First-principles data

MACE-MPA-0 (machine-learned potential) run on PbBi₂ZrO₆ [R3] finished: cell volume (hexagonal axes, 30 atoms) = 500.6 Å³
GGA-PBEsol run on MgCdZnS₃ [P6₃mc] finished: conventional cell volume (12 atoms) = 265.1 Å³, volume per atom = 22.09 Å³
SevenNet-0 (machine-learned potential) run on CoAu₇ [I4/mmm] (remark: doubtful) finished: cell volume (Z = 2) = 279.1 Å³
r²SCAN+U run on MgTiSiO5 [C2/c] finished: unit cell volume (Z = 4) = 358.7 Å³
revPBE0 run on RbLi₂As [Fm-3m] finished: cell volume V (16 atoms) = 354.6 Å³
HSE run on MgZrZn [P4/nmm] finished: conventional cell volume = 119.0 Å³, number of atoms in the cell = 6
HSE run on Ga₆PAs₄Sb [P3m1] finished: unit cell volume = 280.4 Å³, number of atoms in the cell = 12, volume per atom = 23.37 Å³
r²SCAN run on In5As4Sb [I-4] finished: volume of the conventional unit cell = 594.8 Å³, number of atoms in the cell = 20
r²SCAN+rVV10 run on LiCrVF6 [P-31c] finished: unit cell volume = 187.9 Å³, number of formula units Z = 2
optB88-vdW run on WNbSe₂Te₂ [P3m1] finished: unit cell volume (6 atoms) = 150.5 Å³
r²SCAN run on VNi₅Pd₂ [Pbam] finished: conventional cell volume (16 atoms) = 190.4 Å³
r²SCAN run on triclinic WO₃ [P-1] finished: volume of the conventional unit cell = 428.2 Å³, number of atoms in the cell = 32